| Crystal | Symmetry | Case | Functional | Remark | Magnetic moment per atom [μB/atom] |
|---|---|---|---|---|---|
| orthorhombic Ni-Ag-Cu compound Ni<sub>4</sub>AgCu | Amm2, orthorhombic | - | DFT-HSE06 | - | 0.62 |
| hexagonal Ca-Zn-In compound Ca<sub>6</sub>Zn<sub>2</sub>In | P-62m, hexagonal | - | r2SCAN+rVV10 | - | 0.00 |
| cubic Cr-Mn-Fe compound CrMn<sub>2</sub>Fe | Fm-3m, cubic | - | vdW-DF-C09 | doubtful | 1.10 |
| monoclinic V<sub>3</sub>O<sub>7</sub> (trivanadium heptoxide) | P2<sub>1</sub>/m, monoclinic | - | r2SCAN+U+rVV10 | the magnetic order is undecided | 0.10 |
| monoclinic Ca-La-Au compound Ca<sub>2</sub>LaAu<sub>3</sub> | P2<sub>1</sub>/m, monoclinic | - | DFT-r2SCAN | - | 0.00 |
| tetragonal Sc-Zr-Bi compound Sc<sub>3</sub>ZrBi<sub>2</sub> | P-4m2, tetragonal | - | DFT-r2SCAN | - | 0.00 |
| monoclinic thallium copper fluoride (TlCu<sub>2</sub>F<sub>4</sub>) | C2/c, monoclinic | - | DFT-r2SCAN | - | 0.14 |
| cubic cobalt chromium sulfide (Co<sub>3</sub>CrS<sub>4</sub>) | P-43m, cubic | - | DFT-r2SCAN | - | 0.00 |
| Fe3Co2Ga3 | Cmmm | - | DFT-r2SCAN | - | 1.14 |
| SrPtGa | Pnma | - | DFT-r2SCAN | - | 0.00 |
| hexagonal vanadium hafnium sulfide (VHfS<sub>4</sub>) | P-6m2, hexagonal | cell parameters taken from WHfS<sub>4</sub> | AM05+SOC | - | 0.13 |
| monoclinic titanium selenide (Ti<sub>2</sub>Se<sub>3</sub>) | C2/m, monoclinic | - | DFT-r2SCAN | - | 0.00 |
| orthorhombic Y-Sc-Ni compound Y<sub>2</sub>ScNi | Pnma, orthorhombic | - | DFT-r2SCAN | - | 0.00 |
| tetragonal CeB<sub>4</sub> (cerium tetraboride) | P4/mbm, tetragonal | - | DFT-r2SCAN | - | 0.05 |
| hexagonal calcium cobalt boride (CaCo<sub>4</sub>B) | P6/mmm, hexagonal | - | DFT-r2SCAN | - | 0.00 |
| tetragonal ordered Mg<sub>0.5</sub>Zn<sub>0.5</sub>SnAs<sub>2</sub> | I-4, tetragonal | - | r2SCAN+rVV10 | - | 0.00 |